crystal & symmetry & system & theory & remark & result \\
\hline
wurtzite beryllium oxide & - & boron substitutional on beryllium complexed with a hydrogen interstitial (B_Be–H_i) & HSE & - & metastable transition level ε(-1/-2) measured from the VBM 7.06 eV; metastable transition level ε(-1/-2) measured down from the CBM 2.52 eV; metastable transition level ε(-2/-3) measured from the VBM 8.74 eV; metastable transition level ε(-2/-3) measured down from the CBM 0.84 eV \\
alpha-alumina & R-3c, No. 167 & fluorine substitutional on oxygen complexed with a lanthanum substitutional on aluminum (FO–LaAl) & HSE & - & metastable transition level ε(+1/0) measured from the VBM 7.32 eV; metastable transition level ε(+1/0) measured down from the CBM 0.79 eV; metastable transition level ε(0/-1) measured from the VBM 6.59 eV; metastable transition level ε(0/-1) measured down from the CBM 1.51 eV \\
zinc-blende GaAs & F-43m & Be on Ga's site next to O on As's site & r²SCAN & the host may rearrange around Be_Ga–O_As(-2) & metastable transition level ε(-1/-2) measured from the VBM 0.79 eV \\
quartz (silica) & P3221, No. 154 & arsenic substitutional on silicon complexed with an arsenic substitutional on silicon (AsSi–AsSi) & HSE & the host may rearrange around As_Si–As_Si(0) & metastable transition level ε(+1/0) measured from the VBM 2.68 eV; metastable transition level ε(+1/0) measured down from the CBM 5.10 eV; metastable transition level ε(0/-1) measured from the VBM 5.46 eV; metastable transition level ε(0/-1) measured down from the CBM 2.32 eV \\
m-zirconia & - & magnesium substitutional on zirconium complexed with a niobium substitutional on zirconium (MgZr–NbZr) & r²SCAN & the host may rearrange around Mg_Zr–Nb_Zr(+1) & metastable transition level ε(+1/0) measured from the VBM 0.53 eV \\
m-hafnium oxide & - & indium substitutional on hafnium complexed with a magnesium substitutional on hafnium (InHf–MgHf) & r²SCAN & - & metastable transition level ε(-1/-2) measured from the VBM 1.15 eV; metastable transition level ε(-2/-3) measured from the VBM 0.61 eV \\
BN & F-43m & interstitial H next to interstitial H & r²SCAN & - & metastable transition level ε(+2/+1) measured from the VBM 2.33 eV; metastable transition level ε(+1/0) measured from the VBM 0.42 eV \\
diamond-cubic Ge & Fd-3m & B on Ge's site next to interstitial F & r²SCAN & - & metastable transition level ε(-1/-2) measured from the VBM 0.22 eV \\
InGaZnO4 & P2/m & vacancy of O next to a vacancy of O, an ordered alloy & HSE & - & metastable transition level ε(+3/+2) measured from the VBM 1.44 eV; metastable transition level ε(+3/+2) measured down from the CBM 1.54 eV; metastable transition level ε(+1/0) measured from the VBM 2.67 eV; metastable transition level ε(+1/0) measured down from the CBM 0.32 eV \\
cubic indium phosphide & F-43m, No. 216 & oxygen substitutional on phosphorus complexed with a phosphorus monovacancy (OP–VP) & HSE & the host may rearrange around O_P–v_P(+2) & metastable transition level ε(+2/+1) measured from the VBM 0.78 eV; metastable transition level ε(+2/+1) measured down from the CBM 0.57 eV \\
4H-silicon carbide & - & phosphorus substitutional on carbon complexed with a phosphorus substitutional on silicon (PC–PSi) & HSE & - & metastable transition level ε(+2/+1) measured from the VBM 2.47 eV; metastable transition level ε(+2/+1) measured down from the CBM 0.67 eV; metastable transition level ε(+1/0) measured from the VBM 2.46 eV; metastable transition level ε(+1/0) measured down from the CBM 0.68 eV \\
wurtzite ZnO & P63mc & N on O's site next to Na on Zn's site & HSE & - & metastable transition level ε(+3/+2) measured from the VBM 0.50 eV; metastable transition level ε(+3/+2) measured down from the CBM 2.04 eV; metastable transition level ε(+2/+1) measured from the VBM 1.24 eV; metastable transition level ε(+2/+1) measured down from the CBM 1.29 eV; metastable transition level ε(+1/0) measured from the VBM 0.99 eV; metastable transition level ε(+1/0) measured down from the CBM 1.54 eV \\
α-quartz germanium dioxide & P3121, No. 152 & phosphorus substitutional on germanium (PGe) & r²SCAN & the host may rearrange around P_Ge(-1) & metastable transition level ε(0/-1) measured from the VBM 3.30 eV \\
bixbyite In2O3 & Ia-3 & N on O's site next to Ti on In's site & HSE & - & metastable transition level ε(+4/+3) measured from the VBM 0.11 eV; metastable transition level ε(+4/+3) measured down from the CBM 2.49 eV; metastable transition level ε(+2/+1) measured from the VBM 1.99 eV; metastable transition level ε(+2/+1) measured down from the CBM 0.61 eV; metastable transition level ε(+1/0) measured from the VBM 1.57 eV; metastable transition level ε(+1/0) measured down from the CBM 1.03 eV \\
CaF2 & Fm-3m & interstitial H next to interstitial H & r²SCAN & - & metastable transition level ε(-1/-2) measured from the VBM 5.35 eV \\
ordered Hf0.5Zr0.5O2 & Pc, No. 7 & magnesium substitutional on hafnium complexed with a tungsten substitutional on hafnium (MgHf–WHf), modeled as an ordered alloy & PBE0 & - & metastable transition level ε(-3/-4) measured from the VBM 5.73 eV \\
cubic diamond (carbon) & - & arsenic at a substitutional site complexed with silicon at a substitutional site (AsC–SiC) & HSE & - & metastable transition level ε(+1/0) measured from the VBM 4.86 eV; metastable transition level ε(+1/0) measured down from the CBM 0.44 eV; metastable transition level ε(0/-1) measured from the VBM 4.22 eV; metastable transition level ε(0/-1) measured down from the CBM 1.09 eV \\
β-gallium oxide & - & carbon substitutional on oxygen complexed with a calcium substitutional on gallium (CO–CaGa) & HSE & the host may rearrange around C_O–Ca_Ga(+3); C_O–Ca_Ga(+3) may not be converged & metastable transition level ε(+3/+2) measured from the VBM 2.54 eV; metastable transition level ε(+3/+2) measured down from the CBM 1.64 eV \\
cubic Y2O3 & Ia-3 & interstitial O next to interstitial O & r²SCAN & - & metastable transition level ε(0/-1) measured from the VBM 1.26 eV; metastable transition level ε(-1/-2) measured from the VBM 0.93 eV; metastable transition level ε(-2/-3) measured from the VBM 2.23 eV \\
w-aluminum nitride & - & carbon substitutional on nitrogen complexed with a calcium substitutional on aluminum (CN–CaAl) & r²SCAN & - & metastable transition level ε(+3/+2) measured from the VBM 0.57 eV; metastable transition level ε(+2/+1) measured from the VBM 0.08 eV; metastable transition level ε(+1/0) measured from the VBM 0.11 eV \\
zircon-type ZrSiO4 & - & fluorine substitutional on oxygen complexed with a phosphorus substitutional on silicon (FO–PSi) & r²SCAN & - & metastable transition level ε(+2/+1) measured from the VBM 3.55 eV; metastable transition level ε(+1/0) measured from the VBM 2.52 eV; metastable transition level ε(-1/-2) measured from the VBM 4.59 eV; metastable transition level ε(-2/-3) measured from the VBM 5.45 eV \\
hexagonal La2O3 & P-3m1 & N on O's site next to Zr on La's site & HSE & - & metastable transition level ε(+1/0) measured from the VBM 1.89 eV; metastable transition level ε(+1/0) measured down from the CBM 3.42 eV; metastable transition level ε(0/-1) measured from the VBM 4.91 eV; metastable transition level ε(0/-1) measured down from the CBM 0.39 eV; metastable transition level ε(-1/-2) measured from the VBM 4.91 eV; metastable transition level ε(-1/-2) measured down from the CBM 0.39 eV \\